{"formula": "BaSrPd3P3", "sg": "Immm, #71", "xc": "r2SCAN", "imaginary part of the dielectric constant due to interband transitions at 0.5 eV": 31, "imaginary part of the dielectric constant due to interband transitions at 0.75 eV": 20, "imaginary part of the dielectric constant due to interband transitions at 1 eV": 15, "imaginary part of the dielectric constant due to interband transitions at 1.25 eV": 13, "imaginary part of the dielectric constant due to interband transitions at 1.5 eV": 12, "imaginary part of the dielectric constant due to interband transitions at 2 eV": 8.5}
{"formula": "Ni2AuIn", "sg": "P4/mmm, #123", "xc": "r2SCAN", "imaginary part of the dielectric constant due to interband transitions at 3 eV": 11, "imaginary part of the dielectric constant due to interband transitions at 5 eV": 8.3}
{"formula": "Ti6Ge5", "sg": "Ibam, #72", "xc": "r2SCAN", "imaginary part of the dielectric constant due to interband transitions at 3 eV": 14, "imaginary part of the dielectric constant due to interband transitions at 5 eV": 14}
{"formula": "Ag4Si", "sg": "P-421c, #114", "xc": "r2SCAN", "imaginary part of the dielectric constant due to interband transitions at 3 eV": 15, "imaginary part of the dielectric constant due to interband transitions at 5 eV": 4.0}
{"formula": "YRuAl", "sg": "Pnma, #62", "xc": "r2SCAN", "imaginary part of the dielectric constant due to interband transitions at 3 eV": 12, "imaginary part of the dielectric constant due to interband transitions at 5 eV": 6.1}
{"formula": "TaTe2", "sg": "C2/m", "xc": "r2SCAN+rVV10", "imaginary part of the dielectric constant due to interband transitions at 3 eV": 11, "imaginary part of the dielectric constant due to interband transitions at 5 eV": 12}
{"formula": "SrScCu2", "sg": "P4/mmm", "xc": "r2SCAN", "imaginary part of the dielectric constant due to interband transitions at 3 eV": 8.6, "imaginary part of the dielectric constant due to interband transitions at 5 eV": 6.5}
{"formula": "BiPtGaO6", "sg": "P-31c", "xc": "r2SCAN", "imaginary part of the dielectric constant due to interband transitions at 0.5 eV": 1.2, "imaginary part of the dielectric constant due to interband transitions at 0.75 eV": 6.4, "imaginary part of the dielectric constant due to interband transitions at 1 eV": 7.4, "imaginary part of the dielectric constant due to interband transitions at 1.25 eV": 12, "imaginary part of the dielectric constant due to interband transitions at 1.5 eV": 9.5, "imaginary part of the dielectric constant due to interband transitions at 2 eV": 3.2}
{"formula": "Sr4Au5Ge2", "sg": "P2/m, #10", "xc": "r2SCAN", "imaginary part of the dielectric constant due to interband transitions at 0.5 eV": 42, "imaginary part of the dielectric constant due to interband transitions at 0.75 eV": 29, "imaginary part of the dielectric constant due to interband transitions at 1 eV": 30, "imaginary part of the dielectric constant due to interband transitions at 1.25 eV": 28, "imaginary part of the dielectric constant due to interband transitions at 1.5 eV": 25, "imaginary part of the dielectric constant due to interband transitions at 2 eV": 9.8}
{"formula": "Pr3Al4Si6", "sg": "P-3m1", "xc": "r2SCAN", "imaginary part of the dielectric constant due to interband transitions at 0.5 eV": 52, "imaginary part of the dielectric constant due to interband transitions at 0.75 eV": 27, "imaginary part of the dielectric constant due to interband transitions at 1 eV": 19, "imaginary part of the dielectric constant due to interband transitions at 1.25 eV": 17, "imaginary part of the dielectric constant due to interband transitions at 1.5 eV": 16, "imaginary part of the dielectric constant due to interband transitions at 2 eV": 20}
{"formula": "CaLa", "sg": "P-3m1, #164", "xc": "r2SCAN", "imaginary part of the dielectric constant due to interband transitions at 0.5 eV": 62, "imaginary part of the dielectric constant due to interband transitions at 0.75 eV": 44, "imaginary part of the dielectric constant due to interband transitions at 1 eV": 31, "imaginary part of the dielectric constant due to interband transitions at 1.25 eV": 27, "imaginary part of the dielectric constant due to interband transitions at 1.5 eV": 23, "imaginary part of the dielectric constant due to interband transitions at 2 eV": 17}
{"formula": "YPt2Zn", "sg": "R-3m, #166", "xc": "r2SCAN", "imaginary part of the dielectric constant due to interband transitions at 0.5 eV": 67, "imaginary part of the dielectric constant due to interband transitions at 0.75 eV": 65, "imaginary part of the dielectric constant due to interband transitions at 1 eV": 42, "imaginary part of the dielectric constant due to interband transitions at 1.25 eV": 26, "imaginary part of the dielectric constant due to interband transitions at 1.5 eV": 19, "imaginary part of the dielectric constant due to interband transitions at 2 eV": 13}
{"formula": "Y6Si2BiTe3", "sg": "C2/m, #12", "xc": "r2SCAN+rVV10", "imaginary part of the dielectric constant due to interband transitions at 3 eV": 9.1, "imaginary part of the dielectric constant due to interband transitions at 5 eV": 10}
{"formula": "Ca2MgAu3Al4", "sg": "P-4m2", "xc": "r2SCAN", "imaginary part of the dielectric constant due to interband transitions at 3 eV": 9.9, "imaginary part of the dielectric constant due to interband transitions at 5 eV": 4.8}
{"formula": "Sr2MgNi4Sn3", "sg": "P-4m2, #115", "xc": "r2SCAN", "imaginary part of the dielectric constant due to interband transitions at 3 eV": 7.0, "imaginary part of the dielectric constant due to interband transitions at 5 eV": 5.6}
{"formula": "Sr2Rh5Bi4", "sg": "Fmmm, #69", "xc": "r2SCAN", "imaginary part of the dielectric constant due to interband transitions at 3 eV": 9.1, "imaginary part of the dielectric constant due to interband transitions at 5 eV": 7.5}
{"formula": "ScRu2Bi", "sg": "Fm-3m", "xc": "r2SCAN", "imaginary part of the dielectric constant due to interband transitions at 3 eV": 19, "imaginary part of the dielectric constant due to interband transitions at 5 eV": 10}
{"formula": "La2Mg3Cu9", "sg": "C222", "xc": "r2SCAN", "imaginary part of the dielectric constant due to interband transitions at 0.5 eV": 92, "imaginary part of the dielectric constant due to interband transitions at 0.75 eV": 58, "imaginary part of the dielectric constant due to interband transitions at 1 eV": 43, "imaginary part of the dielectric constant due to interband transitions at 1.25 eV": 35, "imaginary part of the dielectric constant due to interband transitions at 1.5 eV": 23, "imaginary part of the dielectric constant due to interband transitions at 2 eV": 14}
{"formula": "YPt7Sn2Ge2", "sg": "I4/mmm", "xc": "r2SCAN", "imaginary part of the dielectric constant due to interband transitions at 3 eV": 15, "imaginary part of the dielectric constant due to interband transitions at 5 eV": 6.0}
{"formula": "LaCu4Ag", "sg": "F-43m, #216", "xc": "r2SCAN", "imaginary part of the dielectric constant due to interband transitions at 0.5 eV": 128, "imaginary part of the dielectric constant due to interband transitions at 0.75 eV": 42, "imaginary part of the dielectric constant due to interband transitions at 1 eV": 24, "imaginary part of the dielectric constant due to interband transitions at 1.25 eV": 12, "imaginary part of the dielectric constant due to interband transitions at 1.5 eV": 8.4, "imaginary part of the dielectric constant due to interband transitions at 2 eV": 21}
{"formula": "Sc6In2O", "sg": "Fm-3m, #225", "xc": "r2SCAN", "imaginary part of the dielectric constant due to interband transitions at 3 eV": 10, "imaginary part of the dielectric constant due to interband transitions at 5 eV": 10}
{"formula": "PtCu15Zn4", "sg": "P4/mmm, #123", "xc": "r2SCAN", "imaginary part of the dielectric constant due to interband transitions at 0.5 eV": 108, "imaginary part of the dielectric constant due to interband transitions at 0.75 eV": 36, "imaginary part of the dielectric constant due to interband transitions at 1 eV": 16, "imaginary part of the dielectric constant due to interband transitions at 1.25 eV": 10, "imaginary part of the dielectric constant due to interband transitions at 1.5 eV": 7.9, "imaginary part of the dielectric constant due to interband transitions at 2 eV": 7.2}
{"formula": "Ca5Ag2Si2", "sg": "Cmce", "xc": "r2SCAN", "imaginary part of the dielectric constant due to interband transitions at 0.5 eV": 53, "imaginary part of the dielectric constant due to interband transitions at 0.75 eV": 34, "imaginary part of the dielectric constant due to interband transitions at 1 eV": 22, "imaginary part of the dielectric constant due to interband transitions at 1.25 eV": 11, "imaginary part of the dielectric constant due to interband transitions at 1.5 eV": 9.3, "imaginary part of the dielectric constant due to interband transitions at 2 eV": 12}
{"formula": "Sc4CS2", "sg": "Cmmm, #65", "xc": "r2SCAN", "imaginary part of the dielectric constant due to interband transitions at 3 eV": 7.2, "imaginary part of the dielectric constant due to interband transitions at 5 eV": 6.5}
{"formula": "Ta4SiTe4", "sg": "Pbam, #55", "xc": "r2SCAN+rVV10", "imaginary part of the dielectric constant due to interband transitions at 3 eV": 9.7, "imaginary part of the dielectric constant due to interband transitions at 5 eV": 7.4}
{"formula": "Pr21Fe8C12Bi7", "sg": "Fm-3m, #225", "xc": "r2SCAN", "imaginary part of the dielectric constant due to interband transitions at 3 eV": 13, "imaginary part of the dielectric constant due to interband transitions at 5 eV": 9.7}
{"formula": "Mg5AgAu2In2", "sg": "P4/mbm, #127", "xc": "r2SCAN", "imaginary part of the dielectric constant due to interband transitions at 0.5 eV": 183, "imaginary part of the dielectric constant due to interband transitions at 0.75 eV": 103, "imaginary part of the dielectric constant due to interband transitions at 1 eV": 53, "imaginary part of the dielectric constant due to interband transitions at 1.25 eV": 37, "imaginary part of the dielectric constant due to interband transitions at 1.5 eV": 25, "imaginary part of the dielectric constant due to interband transitions at 2 eV": 12}
{"formula": "Nb2VRh", "sg": "P42/mmc", "xc": "r2SCAN", "imaginary part of the dielectric constant due to interband transitions at 3 eV": 18, "imaginary part of the dielectric constant due to interband transitions at 5 eV": 12}
{"formula": "ScZr3P4", "sg": "P2/c, #13", "xc": "r2SCAN", "imaginary part of the dielectric constant due to interband transitions at 0.5 eV": 55, "imaginary part of the dielectric constant due to interband transitions at 0.75 eV": 17, "imaginary part of the dielectric constant due to interband transitions at 1 eV": 11, "imaginary part of the dielectric constant due to interband transitions at 1.25 eV": 8.1, "imaginary part of the dielectric constant due to interband transitions at 1.5 eV": 7.0, "imaginary part of the dielectric constant due to interband transitions at 2 eV": 7.8}
{"formula": "YPdAs", "sg": "P-62m, #189", "xc": "r2SCAN", "imaginary part of the dielectric constant due to interband transitions at 3 eV": 14, "imaginary part of the dielectric constant due to interband transitions at 5 eV": 7.8}
{"formula": "CaZn4", "sg": "I4/mmm, #139", "xc": "r2SCAN", "imaginary part of the dielectric constant due to interband transitions at 0.5 eV": 45, "imaginary part of the dielectric constant due to interband transitions at 0.75 eV": 42, "imaginary part of the dielectric constant due to interband transitions at 1 eV": 20, "imaginary part of the dielectric constant due to interband transitions at 1.25 eV": 17, "imaginary part of the dielectric constant due to interband transitions at 1.5 eV": 19, "imaginary part of the dielectric constant due to interband transitions at 2 eV": 11}
{"formula": "Y4CoAg3", "sg": "P4/mmm, #123", "xc": "r2SCAN", "imaginary part of the dielectric constant due to interband transitions at 3 eV": 8.3, "imaginary part of the dielectric constant due to interband transitions at 5 eV": 6.5}